Simulation summary

According to PET-MAD-S 1.6 (machine-learned potential), ZrAg2In4 (P4/mmm) has an incompressibility of 69 GPa. At the EAM (force field) level, Ag<sub>2</sub>Ni<sub>7</sub> (P-62m) (same cell size and shape as Ni<sub>7</sub>Cu<sub>2</sub>) shows an incompressibility of 207 GPa. At the r²SCAN level, ordered Hf<sub>0.5</sub>Zr<sub>0.5</sub>GeAs (P4mm) shows an incompressibility of 120 GPa. According to r2SCAN+U, Ta<sub>8</sub>IrCr<sub>7</sub>O<sub>32</sub> (P-1) has an incompressibility of 184 GPa. According to PBEsol, Sn<sub>2</sub>Cu<sub>2</sub>AuAg<sub>3</sub> (Amm2) has an incompressibility of 109 GPa. According to r2SCAN+rVV10, Ge<sub>2</sub>Se<sub>3</sub> (R-3m) has an incompressibility of 40 GPa. According to r²SCAN, Al<sub>3</sub>PtPd<sub>3</sub>Ge (R3) has an incompressibility of 172 GPa. At the PBEsol level, ZrMg<sub>2</sub>SiO<sub>6</sub> (R3) shows an incompressibility of 202 GPa.